When zinc-blende ZnSe (space group F-43m) is calculated with r2SCAN, the cell volume (8 atoms) is 182.0 Å³.
We ran WC on ordered Mg₀.₅Zn₀.₅O (space group #156) and found that its cell volume (4 atoms) is 47.73 Å³ and its volume per atom is 11.93 Å³.
We ran rev-vdW-DF2 on Hf2 S5 Se1 Zr1 (space group #156) and found that its cell volume is 203.1 Å³ and its number of formula units Z is 1.
We ran r2SCAN on Sc5 Se5 Te1 (space group #12) and found that its cell volume (22 atoms) is 504.7 Å³.
When Zn5 Zr1 (space group #10) is calculated with r2SCAN, the cell volume (6 atoms) is 93.80 Å³ and the volume per atom is 15.63 Å³.
We ran r²SCAN+rVV10 on Se1 Sn2 Ta1 Te7 V1 (space group #6) and found that its cell volume (12 atoms) is 352.1 Å³.
When RbTiO(PO4) (space group Pna21) is calculated with MS2, the cell volume (64 atoms) is 890.9 Å³.
When Ag1 Al1 Cl4 (space group #82) is calculated with r²SCAN+rVV10, the cell volume (12 atoms) is 318.5 Å³ and the volume per atom is 26.54 Å³.
When Zr2VGe6 (space group C222) is calculated with r2SCAN, the cell volume is 304.5 Å³, the number of formula units Z is 2 and the volume per atom is 16.92 Å³.
When Bi2 Mo2 O9 (space group #14) is calculated with LAK, the cell volume (104 atoms) is 1597 Å³.
We ran r2SCAN on B1 O12 Pb7 Rb7 (space group #146) and found that its cell volume (hexagonal axes) is 1933 Å³, its number of atoms in the cell is 81 and its volume per atom is 23.87 Å³.
When Hf3 N5 Sc1 (space group #55) is calculated with r2SCAN, the cell volume is 431.6 Å³ and the number of atoms in the cell is 36.
When Ir1 Ni2 Si6 (space group #139) is calculated with r2SCAN, the cell volume (Z = 2) is 246.8 Å³.
We ran r2SCAN on Ba1 Ca6 (space group #12) and found that its cell volume is 644.8 Å³ and its number of formula units Z is 2.
When O2 Si1 (space group #9) is calculated with Tersoff (force field), the cell volume is 379.4 Å³ and the number of formula units Z is 8.
When Li2PbSiO4 (space group I-42m) is calculated with r2SCAN, the cell volume (Z = 2) is 183.5 Å³.
When Au1 O2 Y1 (space group #166) is calculated with HSE06, the cell volume (hexagonal axes, 12 atoms) is 197.5 Å³ and the volume per atom is 16.46 Å³.
We ran HSE06 on Zr4Nb4Ni (space group I4/mmm) and found that its cell volume (18 atoms) is 345.4 Å³.
We ran r²SCAN-L on Ag1 Li1 Se4 Si1 Zn1 (space group #82) and found that its cell volume is 373.5 Å³, its number of atoms in the cell is 16 and its volume per atom is 23.34 Å³.
When Hf4TaW3Si4 (space group I-42m) is calculated with MACE-MPA-0 (machine-learned potential), the cell volume (24 atoms) is 411.9 Å³.
We ran rev-vdW-DF2 on (CH3F)2(Cl2) (space group C2/m) and found that its cell volume is 321.4 Å³ and its number of formula units Z is 2.
When Cd1 Hg2 Se1 Te2 (space group #44) is calculated with PBEsol, the cell volume (Z = 2) is 388.4 Å³.
We ran r²SCAN+U on Be1 Mn1 O3 (space group #167) and found that its cell volume (hexagonal axes, Z = 6) is 248.1 Å³.
We ran PET-OMAD-S (machine-learned potential) on Si3 Sn1 (space group #122) and found that its cell volume is 288.6 Å³ and its number of formula units Z is 4.